First-principles data

When SnMg₃Te₄ (P4/mmm, tetragonal) is calculated with PBEsol, the volume of the unit cell is 218.2 Å³ and the number of atoms in the cell is 8. We ran r²SCAN on Nb₂Ti₂PbBa₂TlO₁₂ (P4̄m2, tetragonal) and found that its volume of the unit cell is 260.8 Å³ and its number of atoms in the cell is 20. We ran PBE on ordered In₀.₂₅Al₀.₇₅N (Pm, monoclinic) and found that its volume of the unit cell is 94.91 Å³ and its number of atoms in the cell is 8. When ZrThLu₂Sb₂ (P222₁, orthorhombic) is calculated with r2SCAN+rVV10, the volume of the unit cell (Z = 2) is 316.4 Å³. When Al₅IrTi₂ (C222, orthorhombic) is calculated with PBEsol, the volume of the unit cell (Z = 2) is 240.7 Å³. When WTiGe₂ (Pmm2, orthorhombic) is calculated with WC, the volume of the unit cell (Z = 1) is 62.29 Å³. We ran PET-OMAD-S (machine-learned potential) on SnHfSe₄ (R3̄m, rhombohedral) and found that its volume of the unit cell (hexagonal axes) is 424.9 Å³ and its number of atoms in the cell is 18. We ran r²SCAN on Pt₂SrAs₂ (I4/mmm, tetragonal) and found that its volume of the unit cell (10 atoms) is 206.5 Å³ and its volume per atom is 20.65 Å³. When Al₂RhFe (P4/mmm, tetragonal) is calculated with r²SCAN, the volume of the unit cell is 51.68 Å³ and the number of atoms in the cell is 4. We ran PBEsol on Zr₃ScC (Pm3̄m, cubic) and found that its volume of the unit cell is 96.39 Å³ and its number of formula units Z is 1. We ran r²SCAN on Ga₂Rh₃Mn (P3̄m1, trigonal) and found that its volume of the unit cell is 81.84 Å³ and its number of formula units Z is 1. We ran SevenNet-0 (machine-learned potential) on HgAu₂SiTe₄ (I4̄2m, tetragonal) and found that its volume of the unit cell is 512.2 Å³, its number of atoms in the cell is 16 and its volume per atom is 32.01 Å³. When AgCs₂GeBr₄Cl₂ (I4/mmm, tetragonal) is calculated with r2SCAN+rVV10, the volume of the unit cell (Z = 2) is 599.4 Å³. We ran optB88-vdW on ZnAg₄Sr (P6̄m2, hexagonal) and found that its volume of the unit cell (6 atoms) is 129.9 Å³ and its volume per atom is 21.65 Å³. When Pb5Hg2Se2Te5 (R3m) is calculated with GFN1-xTB (tight binding), the volume of the unit cell (hexagonal axes) is 1178 Å³ and the number of atoms in the cell is 42. When GaCuP (Imm2, orthorhombic) is calculated with r2SCAN+rVV10, the volume of the unit cell is 817.9 Å³, the number of formula units Z is 16 and the volume per atom is 17.04 Å³.